First-principles data

## Ni4Ga4SiGe in C2/m, No. 12
SevenNet-0 (machine-learned potential) results
unit cell volume: 275.8 Å³
number of formula units Z: 2
volume per atom: 13.79 Å³

## 3C-silicon carbide in F-43m, No. 216
r2SCAN-L results
cell volume: 82.64 Å³
number of formula units Z: 4
volume per atom: 10.33 Å³

## NpNi2 in R-3m, No. 166
r²SCAN results
unit cell volume (hexagonal axes): 262.7 Å³
number of atoms in the cell: 18

## gamma-Cu3Sn
LDA results
volume of the conventional unit cell (16 atoms): 215.7 Å³

## CaPbTe2 in P4/mmm
WC results
volume of the unit cell (4 atoms): 130.0 Å³

## Hf3C2 in R3m, No. 160
PET-OMAD-S (machine-learned potential) results
volume of the unit cell (hexagonal axes, Z = 3): 220.5 Å³
volume per atom: 14.70 Å³

## InBSb2 in P-4m2, No. 115
PET-OMat-S (machine-learned potential) results
unit cell volume: 106.0 Å³
number of atoms in the cell: 4
volume per atom: 26.50 Å³

## Ni2AgS4 in P2/m, No. 10
PET-OMat-S (machine-learned potential) results
volume of the conventional unit cell: 242.8 Å³
number of formula units Z: 2

## MnV4N5 in Cmcm, No. 63
r²SCAN results
volume of the conventional unit cell: 345.2 Å³
number of atoms in the cell: 40
volume per atom: 8.630 Å³

## Rb2KGdI6 in C2, No. 5
r2SCAN+rVV10 results
unit cell volume: 977.8 Å³
number of atoms in the cell: 20

## In2Ga2P3As in Pm, No. 6
PBE results
unit-cell volume: 193.8 Å³
number of formula units Z: 1
volume per atom: 24.23 Å³

## Sr3Au6Zn3AlGa2 in F222, No. 22
PBEsol results
cell volume V: 1262 Å³
number of formula units Z: 4
volume per atom: 21.03 Å³

## lithium indium diselenide in R-3m, No. 166
LAK results
unit cell volume (hexagonal axes): 271.7 Å³
number of formula units Z: 3
volume per atom: 22.64 Å³

## NbSeS in R3m, No. 160
r2SCAN+rVV10 results
cell volume V (hexagonal axes): 188.7 Å³
number of atoms in the cell: 9
volume per atom: 20.97 Å³

## TaSbO4 in Cc, No. 9
r²SCAN results
unit cell volume (Z = 4): 328.8 Å³

## LaRhGe3 in I4mm, No. 107
mBEEF results
unit-cell volume: 194.5 Å³
number of formula units Z: 2

## SiGe in P63/mmc
LDA results
conventional cell volume: 68.84 Å³
number of formula units Z: 2

## ordered CoGe0.625Si0.375 in R3, No. 146
PET-MAD-S 1.6 (machine-learned potential) results
cell volume (hexagonal axes): 545.5 Å³
number of atoms in the cell: 48

## IrPt2 in Immm, No. 71
HSE06 results
unit-cell volume (Z = 2): 88.48 Å³
volume per atom: 14.75 Å³

## CoPt2Cu2 in R-3m
MACE-MPA-0 (machine-learned potential) results
unit cell volume (hexagonal axes): 204.9 Å³
number of formula units Z: 3

## ThZn4 in I4/mmm
r²SCAN results
unit-cell volume (10 atoms): 184.8 Å³

## Ba2LaTaO6 in R-3, No. 148
MACE-MPA-0+D3(BJ) (machine-learned potential) results
volume of the conventional unit cell (hexagonal axes): 489.7 Å³
number of formula units Z: 3
volume per atom: 16.32 Å³

## La4Ga6O15 in Cm, No. 8
r²SCAN results
conventional cell volume (50 atoms): 674.0 Å³

## AgAl in P-6m2, No. 187
BLYP results
cell volume (Z = 1): 36.53 Å³
volume per atom: 18.26 Å³

## Ta2VPd8 in C2/m, No. 12
r²SCAN results
cell volume (22 atoms): 337.3 Å³

## Zr7As2P2 in Imm2, No. 44
r²SCAN results
unit cell volume (22 atoms): 429.4 Å³

## NaSmS2 in R-3m, No. 166
HSEsol results
cell volume V (hexagonal axes): 277.7 Å³
number of atoms in the cell: 12

## tetragonal lead titanate in P4mm, No. 99
r2SCAN+rVV10 results
remark: doubtful: it relaxed to a cell whose proportions differ from the given one's by over 8%
unit cell volume: 63.28 Å³
number of formula units Z: 1

## Ba4Sn2SO7 in C2/m, No. 12
PBEsol results
volume of the unit cell (Z = 2): 504.6 Å³

## ScBr3 in Pm-3m
r²SCAN results
volume of the conventional unit cell: 146.8 Å³
number of atoms in the cell: 4

## La3Cu2Zn2Si4 in Immm, No. 71
r²SCAN results
conventional cell volume: 438.5 Å³
number of atoms in the cell: 22

## HgZnOS in P3m1
MACE-MPA-0 (machine-learned potential) results
conventional cell volume: 76.23 Å³
number of formula units Z: 1